La12Co5In [Immm, #71] by DFT-r2SCAN => ΔE_hull 32 meV atom⁻¹, cohesive energy per atom 4.17 eV atom⁻¹, density of states at the Fermi level 0.65 per eV per atom, unrenormalised electronic heat capacity coefficient 27.5 mJ/(mol K²), calculated density 6.70 g/cm³
BaNi2As2 [C2/c, #15] by DFT-r2SCAN => ΔE_hull 15 meV atom⁻¹, cohesive energy per atom 4.15 eV atom⁻¹, density of states at the Fermi level 0.69 per eV per atom, unrenormalised electronic heat capacity coefficient 8.15 mJ/(mol K²), calculated density 6.73 g/cm³
Ti4Cu3Au [P4mm, #99] by DFT-r2SCAN => ΔE_hull 26 meV atom⁻¹, cohesive energy per atom 4.45 eV atom⁻¹, density of states at the Fermi level 0.55 per eV per atom, unrenormalised electronic heat capacity coefficient 10.32 mJ/(mol K²), calculated density 8.10 g/cm³, formation energy with SOC -0.234 eV atom⁻¹
FeNi3P2 [Ibam, #72] by DFT-r2SCAN => ΔE_hull 67 meV atom⁻¹, cohesive energy per atom 4.65 eV atom⁻¹, density of states at the Fermi level 0.26 per eV per atom, unrenormalised electronic heat capacity coefficient 3.66 mJ/(mol K²), calculated density 7.30 g/cm³
Ti2MnIr2CuAl2 [P-4m2] by DFT-r2SCAN => ΔE_hull 0.0 meV atom⁻¹, cohesive energy per atom 5.50 eV atom⁻¹, density of states at the Fermi level 0.28 per eV per atom, unrenormalised electronic heat capacity coefficient 5.36 mJ/(mol K²), calculated density 9.98 g/cm³, formation energy with SOC -0.756 eV atom⁻¹
CoCu14Ga [Amm2, #38] by DFT-r2SCAN => ΔE_hull 35 meV atom⁻¹, cohesive energy per atom 3.87 eV atom⁻¹, density of states at the Fermi level 0.32 per eV per atom, unrenormalised electronic heat capacity coefficient 12.0 mJ/(mol K²), calculated density 9.13 g/cm³
Eu3Ti2O5 [Immm, #71] by r2SCAN+U => ΔE_hull 40 meV atom⁻¹, density of states at the Fermi level 0.34 per eV per atom, unrenormalised electronic heat capacity coefficient 8.1 mJ/(mol K²), calculated density 7.31 g/cm³
Nb3VTe8 [R-3m, #166] by r2SCAN+rVV10 => ΔE_hull 43 meV atom⁻¹, cohesive energy per atom 4.28 eV atom⁻¹, density of states at the Fermi level 0.32 per eV per atom, unrenormalised electronic heat capacity coefficient 9.1 mJ/(mol K²), calculated density 6.77 g/cm³, formation energy with SOC -0.500 eV atom⁻¹